Within r2SCAN and HSE06, RuSrTeO6 (P312) is found to have an ion-clamped dielectric constant of 3.94, an ionic contribution to the dielectric constant of 6.13, a refractive index n of 1.99, a Δn of 0.381, a reflectance R (hν < Eg) of 0.109 and an αe of 15.1 Å³ per formula unit.
Within r2SCAN+rVV10, NdBN3H3 (P6_3/m) is found to have a volume per atom of 10.6 Å³/atom.
ordered In0.75Ga0.25N (Cm) was studied in r2SCAN meta-GGA, where its energy above the convex hull equals 47 meV/atom, its E_coh per atom equals 3.84 eV per atom and its mass density equals 6.74 g/cm³.
Within r2SCAN + SOC, RhVSi (Pnma) is found to have a magnetic anisotropy energy density of 0.52 MJ/m³ and an E_MAE of 0.13 meV per magnetic atom.